Computed values

compound & symmetry & functional & volume [Å³/atom] \\
\hline
SrGeF & R-3m & DFT-r2SCAN & 21 \\